Simulation summary

r2SCAN+U predicts that ferric niobate (Pnc2) has an average Bader volume of Fe of 7.7 Å^3, an average Bader volume of Nb of 9.1 Å^3 and an average Bader volume of O of 12.2 Å^3.

PBEsol predicts that Ag2VPO6 (C2/m) (+2% biaxial strain parallel to (010)) (remark: without LO-TO splitting) has a maximum zone-center phonon frequency (no LO-TO splitting) of 1024 cm⁻¹.

HSE06 predicts that MgZrTeO6 (P312) (+2% biaxial strain parallel to (11-20)) has a lowest zone-center optical phonon frequency (negative if imaginary) of 68.86 cm⁻¹.

r²SCAN gives Ag2ZrF6 (C2/c) a convex hull distance ΔE_hull of 0.0 meV atom⁻¹, a cohesive energy per atom of 4.65 eV per atom and a crystallographic density D_x of 5.92 g/cm3.

r2SCAN shifted to the HSE06 gap gives Ca5PuN4 (C2/m) an index of refraction at 589 nm along a principal axis tilted 14° from b of 2.29, an index of refraction at 20° to the a-axis for a wavelength of 589 nm of 2.62 and a n (λ = 589 nm, E at 28° to c) of 2.97.

r²SCAN predicts that La4IrGa3 (Pmm2) has a V/N of 26.8 Å3/atom.

r²SCAN predicts that NiAs-type titanium(II) selenide has a titanium 3d occupation number per atom of 3.0, a Ti 3d-band center vs. E_F (occupied states) of -2.01 eV, a selenium 4p occupation number per atom of 4.7 and a Se 4p-band center vs. E_F (occupied states) of -4.88 eV.

PBEsol predicts that a (110)-oriented manganese aluminum surface (Pm-3m) (18.5-Å-thick slab) has a near-Fermi-level density of states (DOS, window half-width ≈ 0.2 eV) of 0.898 states/eV per atom, a spin polarisation near the Fermi level of -65.87 % and a max. atomic spin moment m_s of 2.624 μ_B.

r²SCAN predicts that Ta4InGeC2 (P-6m2) has an enthalpy of formation of -0.49 eV per atom.

r2SCAN+rVV10 predicts that C12H12CuN10O6 (P-1) has an effective density of states for holes at T = 300 K of 1.3e+21 cm^-3, an energy separation to the next valence band of the same spin of 0.39 eV and an energy distance to the opposite-spin VBM of 0.00 eV.

r2SCAN+rVV10 with HSE06 band edges gives a hydrogen interstitial defect in cadmium diarsenide (I4122) (under the most favorable growth conditions for the defect) a formation energy with the Fermi level at midgap of 1.22 eV.

HSE06+D3 predicts that Cu2NiWS5 (P21/m) has an enthalpy of formation of -0.46 eV per atom.